Calculated properties

At the DFT (LDA) level, tetragonal TaCoRh$_6$ in P4/mmm, no. 123 (remark: another spin order may be lower) shows a total magnetic moment of 2.63 μB/formula unit. According to r2SCAN+rVV10, cubic Rb$_3$BiSe$_3$ in P2$_1$3, no. 198 has a total magnetic moment per formula unit of 0.00 μB. According to r2SCANh, BiInO3 in R3c has a magnetic moment of 0.00 μB per formula unit. According to DFT-r2SCAN, orthorhombic PdFe$_5$B$_2$ in Immm, no. 71 (remark: another spin order may be lower) has a total spin moment of 11.94 μB per formula unit. According to DFT-r2SCAN, orthorhombic La$_2$MnSi in Amm2, no. 38 has a total magnetization of 2.98 μB per formula unit. At the DFT-r2SCAN level, orthorhombic Sc$_5$Si$_6$ in Cmmm, no. 65 shows a net magnetic moment of 0.00 μB per formula unit. According to HSEsol, monoclinic CsInI₄ in P2₁/c has a total magnetic moment of 0.00 μB per formula unit. At the DFT-r2SCAN level, Fe2Co3Si in P-3m1 shows a net magnetic moment of 10.89 μB per formula unit. According to DFT-r2SCAN, tetragonal YFe$_4$Sb$_2$ in P4$_2$/mnm, no. 136 has a magnetic moment of 10.56 μB/formula unit. According to r2SCAN+rVV10, tetragonal Tb$_5$GeTe$_4$ in I4/m, no. 87 (remark: 4f moments left out) has a magnetic moment of 0.00 μB/formula unit. According to DFT-HSE06, sanguite (potassium copper trichloride) (remark: not the ground state) has a magnetic moment of 1.0 μB per formula unit. At the DFT-r2SCAN level, orthorhombic indium monoselenide (InSe) in Pnnm, no. 58 shows a total magnetic moment of 0.00 μB/formula unit. According to rVV10, hexagonal GaAlFe$_{6}$Si$_{4}$ in P6/mmm, #191 (remark: another spin order may be lower) has a magnetic moment per formula unit of 8.19 μB. At the r2SCAN+rVV10 level, rhombohedral Rb$_4$La$_3$NpSe$_8$ in R-3m, no. 166 shows a magnetic moment per formula unit of 4.0 μB. At the DFT-r2SCAN level, Mn3Fe8SiS16 in P-4m2 shows a net moment of 23.00 μB/formula unit. At the r2SCAN+rVV10 level, hexagonal CdAl$_5$ in P6/mmm, no. 191 shows a magnetic moment of 0.00 μB per formula unit. At the MS-B86bl level, trigonal NiPt$_4$Ag$_3$ in P3m1, no. 156 (remark: doubtful; another spin order may be lower) shows a magnetic moment per formula unit of 1.37 μB. According to DFT-r2SCAN, ScFe3Si2 in Pmmn has a magnetic moment per formula unit of 5.20 μB. According to DFT-r2SCAN, Chevrel-phase YMo$_6$S$_8$ has a total spin moment per formula unit of 0.00 μB. At the DFT-PBEsol level, cubic ThZrRu$_2$ in Fm-3m, no. 225 shows a magnetic moment of 0.00 μB per formula unit. At the DFT-r2SCAN level, YAgGa in C2/m shows a total magnetization per formula unit of 0.00 μB. At the DFT-r2SCAN level, PbMg2O4 in Imma shows a total spin moment per formula unit of 0.00 μB. At the DFT-r2SCAN level, tetragonal VFe$_3$ in P4$_2$/mnm, no. 136 shows a net magnetic moment of 5.67 μB/formula unit. At the DFT-PBEsol level, orthorhombic Ba$_2$Fe$_4$P$_3$Br$_3$ in Amm2, no. 38 (remark: another spin order may be lower) shows a net moment of 10.42 μB/formula unit. According to DFT-r2SCAN, cubic YRh$_2$Bi in Fm-3m, no. 225 has a total magnetic moment per formula unit of 0.00 μB. At the DFT-r2SCAN level, cubic LiLa$_2$Cd in Fm-3m, no. 225 shows a magnetic moment of 0.70 μB per formula unit. At the DFT-r2SCAN level, rhombohedral PbMn$_4$S$_8$ in R-3m, no. 166 shows a total magnetization of 14.00 μB per formula unit. At the DFT-PBE level, hexagonal Mn$_6$PbCSn$_3$ in P6$_3$/mmc, no. 194 (remark: another spin order may be lower) shows a total magnetic moment per formula unit of 12.1 μB. According to DFT-r2SCAN, trigonal CaMg$_5$P$_4$ in P-3m1, no. 164 has a total magnetic moment of 0.00 μB/formula unit. According to r2SCAN+rVV10, monoclinic manganese phosphorus triselenide (MnPSe$_3$) in C2/m, no. 12 has a magnetic moment per formula unit of 0.00 μB. At the DFT-PBEsol level, rhombohedral Hf$_3$VO$_8$ in R-3m, no. 166 (remark: another spin order may be lower) shows a magnetic moment of 1.00 μB/formula unit. At the r2SCAN+rVV10 level, monoclinic LaVP$_2$ in C2/c, no. 15 shows a total magnetization per formula unit of 0.00 μB.